DFT results

[PET-OMat-S (machine-learned potential)] Zr3NiSi4 [Pm]: unit cell volume = 133.0 Å³, number of formula units Z = 1
[PET-OMAD-S (machine-learned potential)] intermetallic Y2Pt2Ga [P4/mbm]: unit cell volume (10 atoms) = 204.5 Å³
[DFT-HSE06] MgAgHg2Te4 (magnesium silver mercury telluride) [Ama2]: unit cell volume = 1085 Å³, number of formula units Z = 4
[rigid-ion Morse (force field)] α-PbO2-type GeO2: unit cell volume (Z = 4) = 112.2 Å³
[DFT-PBEsol] SrCa3Ge4 (strontium calcium germanide) [Cm]: unit cell volume (16 atoms) = 400.3 Å³, volume per atom = 25.02 Å³
[DFT (LDA)] CrB-type YGe [Cmcm]: unit cell volume (Z = 4) = 171.2 Å³
[DFT-HSE06] Ca2Ni3CuSi2 (calcium nickel copper silicide) [P3m1]: unit cell volume (8 atoms) = 136.5 Å³
[PW91] AlNbO4 [P21/c]: unit cell volume (Z = 2) = 115.5 Å³
[DFT-r2SCAN] NaScCdCl6 (sodium scandium cadmium chloride) [P3]: unit cell volume (Z = 1) = 197.2 Å³, volume per atom = 21.91 Å³
[DFT-r2SCAN] HfV2N (hafnium vanadium nitride) [Cmc2_1]: unit cell volume = 212.2 Å³, number of formula units Z = 4
[DFT-r2SCAN] NaUVO6 (sodium uranium vanadium oxide) [P2_1/c]: unit cell volume = 520.2 Å³, number of formula units Z = 4
[PBE+D4] wurtzite CdSe: unit cell volume = 115.7 Å³, number of formula units Z = 2
[DFT-HSE06] chalcopyrite CdSnAs2: unit cell volume = 454.1 Å³, number of atoms in the cell = 16
[rVV10] Zn4S3Te [Pmm2]: unit cell volume (8 atoms) = 179.1 Å³, volume per atom = 22.39 Å³
[DFT-PBEsol] CSi7 [P-4m2]: unit cell volume (8 atoms) = 138.5 Å³
[DFT-r2SCAN] Fr3YF6 (francium yttrium fluoride) [I4/m]: unit cell volume = 496.2 Å³, number of formula units Z = 2
[DFT (LDA)] ZnTe (zinc telluride) [F-43m]: unit cell volume (8 atoms) = 216.4 Å³
[DFT-HSE06] Ga5As3P2 [C2]: unit cell volume = 437.4 Å³, number of formula units Z = 2, volume per atom = 21.87 Å³
[DFT-r2SCAN] intermetallic Y2IrAl8 [P4/mmm]: unit cell volume = 203.2 Å³, number of formula units Z = 1, volume per atom = 18.47 Å³
[DFT-HSE06] Cu2HfN2 (copper hafnium nitride) [P-3m1]: unit cell volume = 55.10 Å³, number of formula units Z = 1
[DFT (LDA)] intermetallic Cr6MnCoSn4 [I4mm]: unit cell volume = 324.2 Å³, number of atoms in the cell = 24
[DFT (LDA)] SiC2N4 [Pn-3m]: unit cell volume (14 atoms) = 291.8 Å³, volume per atom = 20.84 Å³
[DFT-r2SCAN] intermetallic Mn3Al [I4/mmm]: unit cell volume = 107.2 Å³, number of formula units Z = 2
[DFT-r2SCAN] HfNbO4 (hafnium niobium oxide) [Cmmm]: unit cell volume (12 atoms) = 147.4 Å³
[DFT-PBEsol] Cr3AgN (chromium silver nitride) [P-4m2]: unit cell volume (5 atoms) = 59.04 Å³
[DFT-PBE] AgTlTe [Pnma]: unit cell volume (12 atoms) = 348.6 Å³, volume per atom = 29.05 Å³
[DFT-r2SCAN] Au3InSb (gold indium antimonide) [Cmcm]: unit cell volume (20 atoms) = 474.8 Å³, volume per atom = 23.74 Å³
[DFT-PBEsol] Pb [Fm-3m]: unit cell volume (4 atoms) = 120.2 Å³
[DFT-PBEsol] BaSrCd2Cr4O16 [P-4m2]: unit cell volume = 350.4 Å³, number of formula units Z = 1, volume per atom = 14.60 Å³
[DFT-r2SCAN] intermetallic ZrNi5 [Cmmm]: unit cell volume = 144.4 Å³, number of atoms in the cell = 12
[r2SCAN+D3(BJ)-ATM] intermetallic Ta6WPd [I4/mmm]: unit cell volume (16 atoms) = 274.9 Å³
[EAM (force field)] intermetallic Ag8Pb [I4/mmm]: unit cell volume = 333.2 Å³, number of atoms in the cell = 18